Calculated properties

| compound | symmetry | method | result |
|---|---|---|---|
| Ba<sub>2</sub>VSe<sub>4</sub> | P2<sub>1</sub>/m | r2SCAN | cell volume (14 atoms) 435.3 Å³ |
| MoP | P-6m2 | PET-MAD-S 1.6 (machine-learned potential) | cell volume (2 atoms) 28.85 Å³ |
| CsBe4P3 | P4/mmm | PBEsol | cell volume (8 atoms) 132.4 Å³ |
| CuScTe<sub>2</sub> | R3m | r2SCAN | unit cell volume (hexagonal axes, 12 atoms) 317.0 Å³ |
| CsAuHg | Pnma | r2SCAN | cell volume V (Z = 4) 393.8 Å³ |
| Sc<sub>3</sub>IrAg<sub>2</sub> | Cmmm | r2SCAN | unit cell volume (24 atoms) 449.3 Å³ |
| Li<sub>4</sub>AgCuSb<sub>2</sub> | R3m | PBE | unit cell volume (hexagonal axes, Z = 3) 412.1 Å³ |
| rock-salt BaO | Fm-3m | HSEsol | unit cell volume 164.1 Å³; number of formula units Z 4 |
| Ti<sub>6</sub>CuAlGa | P-6 | BEEF-vdW | unit-cell volume 147.8 Å³; number of formula units Z 1 |
| Fe(BF<sub>4</sub>)F | C2/c | r2SCAN+U | unit cell volume (Z = 4) 366.8 Å³ |
| BaCaVO<sub>4</sub> | P4/nmm | r2SCAN+U | unit cell volume 191.2 Å³; number of formula units Z 2 |
| ordered Sc<sub>0.5</sub>Ga<sub>0.375</sub>Al<sub>0.125</sub>N | Pm | PBE | volume of the unit cell 206.9 Å³; number of atoms in the cell 16; volume per atom 12.93 Å³ |
| CaAuSb | P63mc | PET-OMat-S (machine-learned potential) | unit cell volume 152.7 Å³; number of formula units Z 2; volume per atom 25.45 Å³ |
| Mg<sub>4</sub>Pd<sub>2</sub>AgAu | R-3m | r2SCAN | unit cell volume (hexagonal axes, Z = 3) 400.3 Å³ |
| YV<sub>2</sub>Ga<sub>2</sub> | I4/mmm | r2SCAN | volume of the conventional unit cell (10 atoms) 175.0 Å³ |
| LaSe<sub>2</sub> | Pma2 | MACE-MPA-0 (machine-learned potential) | cell volume V 313.9 Å³; number of formula units Z 4 |